Computed values

| Formula | Space group | Case | Functional | Remark | Result |
|---|---|---|---|---|---|
| NiO8P2SrZn | P-1 | temperature: 600 K | r2SCAN+U | - | κ_lat (a axis) 1.8 W m-1 K-1; lattice thermal conductivity κl in the b direction 1.5 W m-1 K-1; lattice thermal conductivity along the c axis 1.5 W m-1 K-1 |
| Cl8CsIn2Rb | I-4 | - | r2SCAN+rVV10 | - | m* of holes parallel to the (001) plane 7.2 m0 |
| Al2In3P3Sb2 | Cm | neutral Sb on the Al site (Sb_{Al}) (next to 4 P), 30 atoms per supercell, pure elements as reference | hybrid DFT (HSE06) | doubtful: it includes the strain energy of another functional's geometry | E_f 1.87 eV |
| Na5CuF8 | Cmmm | - | DFT (r2SCAN) | - | energy above hull (E_hull) 31 meV/atom; cohesive energy per atom 3.79 eV per atom; calculated density 2.86 g cm⁻³ |
| Ag2RbS4V | Ama2 | - | hybrid DFT (HSE06) | - | calculated lowest direct bandgap 2.00 eV; calculated energy gap including spin-orbit interaction 1.89 eV |
| AgNa3O2 | Ibam | temperature: 300 K | DFT (r2SCAN) | - | median heat-carrier MFP 26 nm; median phonon group velocity (heat-carrying modes) 2.5 km s⁻¹; median lifetime of the phonons responsible for heat conduction 10 ps |
| LaI2F | R3m | - | r2SCAN+rVV10 | - | electron band mass 1.80 m0 |
| Cu4Mg3Y2 | C2/m | - | DFT (r2SCAN) | - | elastic stiffness constant C44 38.4 GPa; elastic stiffness constant C55 17.1 GPa; elastic stiffness constant C66 45.9 GPa; elastic stiffness constant C15 1.4 GPa; elastic stiffness constant C25 -0.5 GPa; elastic stiffness constant C35 -5.3 GPa |
| K2ReCl5F | I4mm | - | r2SCAN+rVV10 | - | Néel point 14 K; magnetic ordering temperature in the mean-field approximation 35 K; Curie-Weiss temperature θCW -74 K; magnon bandwidth 9.4 meV; maximum magnon velocity v_max 6.9 km s⁻¹ |
| Ca2AgGa3 | Cm | - | DFT (r2SCAN) | metallic, and in good metals electrons carry most of the heat | Pugh's ratio B/G 1.62; longitudinal sound velocity 4.51 km s⁻¹; transverse acoustic velocity 2.62 km s⁻¹; average speed of sound 2.91 km s⁻¹; Debye characteristic temperature 312 K; theoretical minimum κL 0.70 W m-1 K-1 |
| C10H10Cl2HgN6O2 | P-1 | - | r2SCAN+rVV10 shifted to the HSE06 gap | - | refractive index n at 32° from [100] (λ = 589 nm) 1.63; refractive index n for 589 nm light polarised at 35° to the c axis 1.94; refractive index n at 34° from [010] (λ = 589 nm) 2.04 |
| perovskite BaS3Zr | - | F on the S site (F_{S}), Wyckoff 4c, x = 0.5, y = 0.25, z = 0.56, in the chemical potential limit that most favors the defect | r2SCAN+rVV10 with HSE06 band edges | - | ΔHf (EF = E_VBM + Eg/2) -0.47 eV |